Calculated properties

Within r2SCAN+rVV10 with HSE06 band edges, cubic GeTe (110)/orthorhombic LaInO3 (001) is found to have a valence band offset ΔE_v (positive if lower in LaInO3) of 3.09 eV.
Within r2SCAN+rVV10, SrZnSi2N4 (I-4, #82) is found to have a calculated lowest direct bandgap of 2.432 eV.
Within r2SCAN, antifluorite rubidium monoxide is found to have a cell parameter a of 6.786 angstrom. Measurements on Rb2O (Fm-3m) find a = 6.742 Å (cubic).
Within PBEsol, FeCo5Ga2 (I4/mmm) is found to have a cell parameter a of 3.969 angstrom, a lattice parameter c of 11.31 angstrom, a crystal density of 9.135 g cm⁻³ and an avg. NN distance r_NN of 2.423 angstrom.
Pm-3m LaZn(111) on P-3m1 Sc2C(0001) was studied in r2SCAN+rVV10, where its smallest cross-interface atomic separation equals 2.76 angstrom and its Φ(LaZn) − Φ(Sc2C) equals -0.87 eV.
Ba2IrPt3Sn4 (P-4m2, #115) was studied in r2SCAN, where its average net Bader charge per Ba atom equals 1.31 e, its average net Bader charge per Ir atom equals -1.00 e, its average net Bader charge per Pt atom equals -1.23 e and its average net Bader charge per Sn atom equals 0.52 e.
SnZnTeSe (P3m1, #156) was studied in rev-vdW-DF2, where its reciprocal of the direction-averaged inverse hole effective mass equals 0.393 m₀.
Within r2SCAN+rVV10, C2H8AgClN2O4 (P21/c, #14) is found to have a bulk/shear modulus ratio of 2.35, a speed of sound (longitudinal) of 3.61 km s⁻¹, a shear wave velocity of 1.88 km s⁻¹, an average sound speed v_avg of 2.10 km s⁻¹, a Debye temperature θ_D of 300 K and a theoretical minimum κ_L of 0.94 W m-1 K-1.
Sn3S4Se2 (C2/m, #12) was studied in PBEsol+D3(BJ) (remark: doubtful: it includes the strain energy of another functional's geometry), where its E_form equals -0.51 eV/atom.
KZnAs (P-6m2) was studied in r2SCAN+rVV10 and r2SCAN, where its band center of the strongest IR absorption equals 248 1/cm, its highest infrared intensity among the vibrational modes equals 423 km/mol, its total integrated IR intensity equals 535 km/mol and its maximum polar LO phonon wavenumber equals 274 1/cm.
Within r2SCAN, HfZrGe (I4/mmm, #139) is found to have an average Bader volume per Hf atom of 17.3 Å³, an average Bader volume per Zr atom of 16.6 Å³ and an average Bader volume per Ge atom of 25.3 Å³.
Sm3Re2O9 (P-1) was studied in r2SCAN, where its effective mass of holes in a direction inclined at 17° to [1−10] equals 2.4 m₀ and its effective mass of holes in a direction inclined at 5° to [110] equals 4.2 m₀.
Within HSE06, CuCd2GaTe4 (I-42m, #121) is found to have an E_form of -0.49 eV/atom.
AgZnGa6 (C2/m, #12) was studied in r2SCAN, where its 4d orbital population per Ag atom (occupied states) equals 9.7, its band center ε_4d − E_F of occupied Ag states equals -5.58 eV, its 3d orbital population per Zn atom (occupied states) equals 9.9, its band center ε_3d − E_F of occupied Zn states equals -7.87 eV, its 4s orbital population per Ga atom (occupied states) equals 1.3 and its band center ε_4s − E_F of occupied Ga states equals -5.87 eV.
Within r2SCAN+rVV10, CuInZrTe3 (Cmcm) is found to have an imaginary part of the dielectric constant due to interband transitions at 3 eV of 13 and an imaginary part of the dielectric constant due to interband transitions at 5 eV of 8.7.
RbTl2NbSe4 (I-42m, #121) was studied in r2SCAN, where its reciprocal of the direction-averaged inverse hole effective mass equals 0.569 m₀.